V2AlC (R3m), (11-20) surface, 8.6 Å film by PBEsol -> E_surf 3.18 J m⁻²
(1 1 2)-oriented O₃₂TaZr₁₅ surface (I222) by r²SCAN (remark: may be polar) -> E_surf 1.25 J m⁻²
(2 1 1)-oriented CsCl-type MgPd surface by r²SCAN -> E_surf 1.37 J m⁻²
(01-18)-oriented CuPSi surface (R3m) by r²SCAN (remark: may be polar) -> E_surf 0.67 J m⁻²
C6H12CaMnO12 (C2/c), (31-1) surface, ending in H (out of CH4O) over H, HO (out of HO2), half a plane of H2O2, O (out of HO2), CH3O (out of CH4O) and O by r2SCAN+U+rVV10 -> E_surf 0.32 J m⁻²
(0 0 1)-oriented GeHgS₄Zn surface (I-4), alternative termination by r²SCAN -> E_surf 0.50 J m⁻²
(11-20)-oriented Al₂CoTi surface (R-3m), 4.1 Å thick by HSE06 (remark: doubtful: it includes the strain energy of another functional's geometry) -> E_surf 1.61 J m⁻²
AgCu2Al (Pmmn), (100) surface, 6.4 Å film by HSEsol (remark: doubtful: it includes the strain energy of another functional's geometry) -> E_surf 1.37 J m⁻²
(1 1 0)-oriented PdTaZn₂ surface (P4/mmm), 4.1 Å thick by SevenNet-0 (machine-learned potential) -> E_surf 1.58 J m⁻²
(0 2 1)-oriented monazite-type lanthanum orthoarsenate surface by r²SCAN -> E_surf 0.72 J m⁻²
(1 0 2)-oriented Nb₈O surface (Fmmm) by r²SCAN -> E_surf 2.34 J m⁻²
(3 3 1)-oriented AlHgSc surface (F-43m) by r²SCAN (remark: may be polar) -> E_surf 1.36 J m⁻²
(1 0 1)-oriented AgCuGeHgTe₄ surface (I-4) by r²SCAN -> E_surf 0.30 J m⁻²
(1 0 0)-oriented IrSm₄Tl surface (F-43m) by r²SCAN -> E_surf 1.12 J m⁻²
Pt4Ge3SiTe4 (R3), (21-31) surface by r2SCAN+rVV10 (remark: may be polar) -> E_surf 1.21 J m⁻²
Tl2WO6 (Pbcn), (001) surface by r²SCAN (remark: perhaps lowered by a distortion) -> E_surf 0.68 J m⁻²
RaZrSe3 (P63/mmc), (10-10) surface by r2SCAN+rVV10 -> E_surf 0.38 J m⁻²
(0 1 1)-oriented barium metavanadate surface (C222) by r²SCAN (remark: may be polar) -> E_surf 0.58 J m⁻²
CdZnSnSb2Te (P3m1), (10-10) surface by r2SCAN+rVV10 -> E_surf 0.52 J m⁻²
(11-20)-oriented CoF₆MgZn surface (P-31c), 3 F termination above MgZnCo by r2SCAN+U -> E_surf 0.69 J m⁻²
(1 1 2)-oriented Ag₂CuSbTe₄ surface (I-42m), alternative termination by r²SCAN -> E_surf 0.32 J m⁻²
(1 0 1)-oriented AlCrS₄Zn surface (Imma), a half layer of Al termination above Zn by r²SCAN -> E_surf 1.02 J m⁻²
(10-14)-oriented Al₂As₂CaO₇ surface (R32), O termination above Al, O and O by r²SCAN -> E_surf 0.98 J m⁻²
(10-14)-oriented Fe₃O₂₄P₆SbSr₂ surface (R3) by r2SCAN+U+rVV10 -> E_surf 0.95 J m⁻²